When amorphous Sn15Ge20As30Te35 is calculated with r²SCAN+rVV10 (remark: a learned potential made the glass), the phonon entropy at 300 K is 5.34 k_B per atom and the vibrational zero-point energy is 22.4 meV per atom. When Co73Y19Hf8 glass is calculated with DFT-r2SCAN (remark: a learned potential made the glass), the phonon entropy at 300 K is 4.15 k_B per atom and the vibrational zero-point energy is 30.2 meV per atom. When amorphous Ge27Sb25Se24S24 is calculated with r²SCAN+rVV10 (remark: a learned potential made the glass), the phonon entropy at 300 K is 4.68 k_B per atom and the vibrational zero-point energy is 29.1 meV per atom. We ran r²SCAN+rVV10 on amorphous (SiO2)0.667(K2O)0.2(B2O3)0.133 (remark: a learned potential made the glass; the cells have voids) and found that its phonon entropy at 300 K is 2.25 k_B per atom and its vibrational zero-point energy is 95.6 meV per atom. When amorphous In6As10Te76Se8 is calculated with r²SCAN+rVV10 (remark: a learned potential made the glass), the phonon entropy at 300 K is 6.03 k_B per atom and the vibrational zero-point energy is 17.8 meV per atom. When amorphous Sb17Te83 is calculated with r²SCAN+rVV10 (remark: a learned potential made the glass), the phonon entropy at 300 K is 6.23 k_B per atom and the vibrational zero-point energy is 16.0 meV per atom. We ran r²SCAN+rVV10 on amorphous (SiO2)0.701(K2O)0.195(P2O5)0.104 (remark: a learned potential made the glass) and found that its phonon entropy at 300 K is 2.20 k_B per atom and its vibrational zero-point energy is 92.8 meV per atom. We ran r²SCAN+rVV10 on amorphous Ge23As42Te35 (remark: a learned potential made the glass) and found that its phonon entropy at 300 K is 5.09 k_B per atom and its vibrational zero-point energy is 24.6 meV per atom. When amorphous (HfO2)0.687(La2O3)0.227(SiO2)0.086 is calculated with r²SCAN+rVV10 (remark: a learned potential made the glass), the phonon entropy at 300 K is 2.68 k_B per atom and the vibrational zero-point energy is 63.6 meV per atom. When amorphous Hf73Al27 oxide is calculated with r²SCAN+rVV10 (remark: a learned potential made the glass), the phonon entropy at 300 K is 2.24 k_B per atom and the vibrational zero-point energy is 73.2 meV per atom. We ran r²SCAN+rVV10 on amorphous Ge39As29Te32 (remark: a learned potential made the glass) and found that its phonon entropy at 300 K is 4.99 k_B per atom and its vibrational zero-point energy is 24.9 meV per atom. When amorphous Si49C40N11 (at.%, ρ = 2.613 g/cm³) is calculated with r²SCAN+rVV10 (remark: a learned potential made the glass; the glass is under strong stress), the phonon entropy at 300 K is 1.34 k_B per atom and the vibrational zero-point energy is 96.7 meV per atom. We ran r²SCAN+rVV10 on amorphous Ge22Sb22Te22Se34 (remark: a learned potential made the glass) and found that its phonon entropy at 300 K is 5.41 k_B per atom and its vibrational zero-point energy is 22.0 meV per atom. When amorphous Ge26As39S35 is calculated with r²SCAN+rVV10 (remark: a learned potential made the glass), the phonon entropy at 300 K is 4.05 k_B per atom and the vibrational zero-point energy is 35.4 meV per atom. We ran r²SCAN+rVV10 on amorphous 24Y2O3-21Al2O3-55SiO2 (mol%) (remark: a learned potential made the glass) and found that its phonon entropy at 300 K is 1.96 k_B per atom and its vibrational zero-point energy is 87.0 meV per atom. We ran DFT-r2SCAN on amorphous Fe72B20W8 (remark: a learned potential made the glass) and found that its phonon entropy at 300 K is 3.07 k_B per atom and its vibrational zero-point energy is 48.4 meV per atom. We ran DFT-r2SCAN on Fe69Zr13Ni11B7 glass (remark: a learned potential made the glass) and found that its phonon entropy at 300 K is 3.56 k_B per atom and its vibrational zero-point energy is 38.0 meV per atom. We ran r²SCAN+rVV10 on amorphous Si0.95Zr0.05ON0.667 (remark: a learned potential made the glass; the cells have voids) and found that its phonon entropy at 300 K is 1.49 k_B per atom and its vibrational zero-point energy is 106 meV per atom. We ran r²SCAN+rVV10 on amorphous Ag5Sb32Se63 (remark: a learned potential made the glass) and found that its phonon entropy at 300 K is 5.46 k_B per atom and its vibrational zero-point energy is 21.5 meV per atom. When amorphous C38Si38H24 at 2.109 g/cm³ is calculated with r²SCAN+rVV10 (remark: a learned potential made the glass), the phonon entropy at 300 K is 1.114 k_B per atom and the vibrational zero-point energy is 136 meV per atom. When amorphous (SiO2)0.462(La2O3)0.183(ZrO2)0.355 is calculated with r²SCAN+rVV10 (remark: a learned potential made the glass), the phonon entropy at 300 K is 2.30 k_B per atom and the vibrational zero-point energy is 77.6 meV per atom. We ran DFT-r2SCAN on Fe68Ti15B17 glass (remark: a learned potential made the glass) and found that its phonon entropy at 300 K is 3.09 k_B per atom and its vibrational zero-point energy is 46.7 meV per atom. When amorphous Fe74Si13B9Zr2Co1Cu1 is calculated with DFT-r2SCAN (remark: a learned potential made the glass), the phonon entropy at 300 K is 3.21 k_B per atom and the vibrational zero-point energy is 44.4 meV per atom. We ran r²SCAN+rVV10 on amorphous C81H19 at 2.482 g/cm³ (remark: a learned potential made the glass) and found that its phonon entropy at 300 K is 0.516 k_B per atom and its vibrational zero-point energy is 197 meV per atom. When amorphous (SnO2)0.561(Ga2O3)0.266(In2O3)0.173 is calculated with r²SCAN+rVV10 (remark: a learned potential made the glass), the phonon entropy at 300 K is 2.41 k_B per atom and the vibrational zero-point energy is 67.7 meV per atom. When amorphous Ta54Ti36Hf10 oxide is calculated with r²SCAN+rVV10 (remark: a learned potential made the glass), the phonon entropy at 300 K is 2.33 k_B per atom and the vibrational zero-point energy is 72.4 meV per atom. When amorphous (Al2O3)0.333(SiO2)0.52(MgO)0.147 is calculated with r²SCAN+rVV10 (remark: a learned potential made the glass), the phonon entropy at 300 K is 1.67 k_B per atom and the vibrational zero-point energy is 95.4 meV per atom. We ran DFT-r2SCAN on Co68Fe18Sc5B9 glass (remark: a learned potential made the glass) and found that its phonon entropy at 300 K is 3.42 k_B per atom and its vibrational zero-point energy is 41.0 meV per atom. When amorphous In49Ga32Mg12Zn7 oxide is calculated with r²SCAN+rVV10 (remark: a learned potential made the glass), the phonon entropy at 300 K is 2.51 k_B per atom and the vibrational zero-point energy is 64.5 meV per atom. When amorphous (Al2O3)0.562(SiO2)0.344(BaO)0.094 is calculated with r²SCAN+rVV10 (remark: a learned potential made the glass), the phonon entropy at 300 K is 1.72 k_B per atom and the vibrational zero-point energy is 92.4 meV per atom. When amorphous Hf0.51La0.37Zr0.12O0.797N0.679 is calculated with r²SCAN+rVV10 (remark: a learned potential made the glass), the phonon entropy at 300 K is 2.78 k_B per atom and the vibrational zero-point energy is 60.4 meV per atom. When amorphous (Al2O3)0.562(TiO2)0.297(MgO)0.141 is calculated with r²SCAN+rVV10 (remark: a learned potential made the glass), the phonon entropy at 300 K is 1.68 k_B per atom and the vibrational zero-point energy is 86.7 meV per atom.